Computed values

When WO3 (R3c) is calculated with r2SCAN+rVV10, the cell volume (hexagonal axes, Z = 6) is 309.4 Å³ and the volume per atom is 12.89 Å³.

We ran r2SCAN+rVV10 on rhombohedral BaBi2SnS6 (R3) and found that its cell volume V (hexagonal axes) is 817.8 Å³ and its number of atoms in the cell is 30.

We ran DFT-r2SCAN on rhombohedral RbBiO2 (R-3m) and found that its volume of the conventional unit cell (hexagonal axes) is 223.5 Å³ and its number of formula units Z is 3.

We ran SCAN on trigonal Li2Pb2Mg2O5 (P-3m1) and found that its unit cell volume (Z = 1) is 129.1 Å³ and its volume per atom is 11.74 Å³.

When tetragonal Ge (P43212) is calculated with DFT-r2SCAN, the cell volume V (12 atoms) is 250.8 Å³.

We ran DFT-r2SCAN on hexagonal Ta2BS (P63/mmc) and found that its unit cell volume is 112.2 Å³, its number of atoms in the cell is 8 and its volume per atom is 14.03 Å³.

When trigonal Ga6PAs2Sb3 (P3m1) is calculated with DFT-r2SCAN, the cell volume V is 304.0 Å³, the number of formula units Z is 1 and the volume per atom is 25.34 Å³.

When monoclinic Nb2TaMo6 (C2/m) is calculated with SevenNet-l3i5 (machine-learned potential), the volume of the conventional unit cell (18 atoms) is 298.5 Å³.

When tetragonal MgFe4Sn6 (I-42m) is calculated with DFT-PBEsol, the unit cell volume (Z = 2) is 403.9 Å³ and the volume per atom is 18.36 Å³.

When orthorhombic C5BCl2MnO5 (Fdd2) is calculated with rVV10, the cell volume V (112 atoms) is 1851 Å³.

We ran PET-OMAD-S (machine-learned potential) on hexagonal Ca2Cu2SiGe (P-6m2) and found that its unit cell volume is 118.8 Å³ and its number of formula units Z is 1.

We ran r2SCAN+rVV10 on monoclinic AuInMoS4 (P21/c) and found that its volume of the conventional unit cell is 1249 Å³ and its number of formula units Z is 8.

When trigonal SrMgAu2Al2 (P-3m1) is calculated with DFT-r2SCAN, the conventional cell volume is 130.1 Å³ and the number of formula units Z is 1.

We ran r2SCAN+U on monoclinic Sr5Ca3Mn7TiO24 (Cm) and found that its unit-cell volume (Z = 2) is 868.8 Å³.

When monoclinic Cr2Mo2FeCoB4 (P2/m) is calculated with SevenNet-l3i5 (machine-learned potential), the unit cell volume is 96.73 Å³ and the number of formula units Z is 1.

We ran DFT-r2SCAN on Ti2AlGeSbTe (P-4m2) and found that its conventional cell volume (Z = 2) is 231.8 Å³.